[PBEsol] NbO₈Sc₂Ta [P2, No. 3]: unit cell volume (12 atoms) = 138.8 Å³
[PET-OMat-S+D3(BJ) (machine-learned potential)] stannite CCdTS [I-42m, No. 121]: unit cell volume = 333.3 Å³, number of atoms in the cell = 16
[r2SCAN+D3(BJ)] anti-ThCr2Si2-type BiLa₂O₂: unit cell volume = 232.7 Å³, number of formula units Z = 2
[r²SCAN] Ca₃Ge₄Ni₄ [Immm, No. 71]: unit cell volume (Z = 2) = 397.1 Å³
[LDA] FeLaSe₃ [Pm-3m, No. 221]: unit cell volume = 103.9 Å³, number of formula units Z = 1
[PBEsol] Hf₅Se₈ [C2/m, No. 12]: unit cell volume (Z = 2) = 588.1 Å³
[SevenNet-0 (machine-learned potential)] fluorite-type strontium bromide: unit cell volume (Z = 4) = 416.3 Å³
[MACE-MPA-0 (machine-learned potential)] Mg3Cd3SeSTe4 [Cm]: unit cell volume (Z = 2) = 780.0 Å³
[PET-MAD-S 1.6 (machine-learned potential)] O₈PdSrV₂ [P-3, No. 147]: unit cell volume (Z = 1) = 161.7 Å³, volume per atom = 13.48 Å³
[r²SCAN] LuNW₄ [I4/mmm, No. 139]: unit cell volume = 540.0 Å³, number of atoms in the cell = 36
[r²SCAN] titania (TiO₂) [P4₂/nmc, No. 137]: unit cell volume (Z = 2) = 59.04 Å³
[r²SCAN] BaGe₂NiRu [I-4m2, No. 119]: unit cell volume = 208.2 Å³, number of formula units Z = 2